rhombohedral Ag2BaPd (R-3m, rhombohedral) by GGA-PBEsol → volume of the unit cell (hexagonal axes, 12 atoms) 301.9 Å³
monoclinic O6SnSr2Zr (P2_1/c, monoclinic) by r²SCAN → volume of the unit cell (Z = 2) 271.5 Å³
orthorhombic ordered Mo0.5W1.5Ta (Cmm2, orthorhombic) by optPBE-vdW → volume of the unit cell (12 atoms) 201.8 Å³
cubic Cr3V (Fm-3m, cubic) by vdW-DF3-opt2 → volume of the unit cell 186.7 Å³, number of formula units Z 4
monoclinic CsPbS2Tl (C2/m, monoclinic) by r2SCAN+rVV10 → volume of the unit cell 679.2 Å³, number of atoms in the cell 20, volume per atom 33.96 Å³
orthorhombic BaCa2O3 (Immm, orthorhombic) by LDA → volume of the unit cell (12 atoms) 185.1 Å³, volume per atom 15.42 Å³
orthorhombic Mo2NbW (Immm, orthorhombic) by r2SCAN+SOC → volume of the unit cell (8 atoms) 129.8 Å³, volume per atom 16.23 Å³
monoclinic Ga6Pt3Y (P2_1/m, monoclinic) by r²SCAN → volume of the unit cell 349.6 Å³, number of formula units Z 2
zircon-type terbium(III) phosphate by revTPSS → volume of the unit cell (24 atoms) 292.1 Å³
hexagonal Ge3LaV (P6_3/mmc, hexagonal) by r2SCAN+rVV10 → volume of the unit cell 194.8 Å³, number of formula units Z 2
cubic MoNa4O8W (F-43m, cubic) by r2SCAN+rVV10 → volume of the unit cell 735.4 Å³, number of formula units Z 4, volume per atom 13.13 Å³
hexagonal HgRb6Te4 (P6_3mc, hexagonal) by r2SCAN+rVV10 → volume of the unit cell (22 atoms) 955.7 Å³, volume per atom 43.44 Å³
orthorhombic N2TiVW2 (Imm2, orthorhombic) by PET-OMAD-S (machine-learned potential) → volume of the unit cell 137.0 Å³, number of formula units Z 2
orthorhombic AgHgNb3 (Fmm2, orthorhombic) by BEEF-vdW → volume of the unit cell (Z = 4) 379.8 Å³
monoclinic Mn2N8PtSr8 (C2/m, monoclinic) by r²SCAN → volume of the unit cell 716.7 Å³, number of atoms in the cell 38
trigonal Al2AsGaP2 (P3m1, trigonal) by GFN1-xTB (tight binding) → volume of the unit cell 131.2 Å³, number of formula units Z 1, volume per atom 21.87 Å³
trigonal Cd2N2Sr (P-3m1, trigonal) by PET-MAD-S 1.6 (machine-learned potential) → volume of the unit cell 82.78 Å³, number of formula units Z 1
monoclinic AlGa4N6Y (Cm, monoclinic) by GGA-PBE → volume of the unit cell (24 atoms) 299.9 Å³, volume per atom 12.50 Å³
orthorhombic tin(II) oxide (SnO) (Pmn2_1, orthorhombic) by r2SCAN+rVV10 → volume of the unit cell (4 atoms) 76.08 Å³
rhombohedral CoH6Sc (R-3m, rhombohedral) by r²SCAN → volume of the unit cell (hexagonal axes) 159.8 Å³, number of atoms in the cell 24
cubic thallium lead triiodide (TlPbI3) (Pm-3m, cubic) by GGA-PBEsol → volume of the unit cell (Z = 1) 234.2 Å³, volume per atom 46.84 Å³
rhombohedral potassium azide (KN3) (R-3m, rhombohedral) by MACE-MPA-0 (machine-learned potential) → volume of the unit cell (hexagonal axes, 12 atoms) 246.5 Å³
fcc gold by revPBE → volume of the unit cell 74.43 Å³, number of atoms in the cell 4
hexagonal cobalt metal (Co) (P6/mmm, hexagonal) by optPBE-vdW → volume of the unit cell 33.19 Å³, number of atoms in the cell 3